| formula | space group | theory | volume of the conventional unit cell [Å³] | number of atoms in the cell |
|---|---|---|---|---|
| Pb₈TeSSe₆ | P2/m | DFT-PBE | 494.0 | 16 |
| InBiSe₂ | Pm | DFT-r2SCAN | 224.1 | 8 |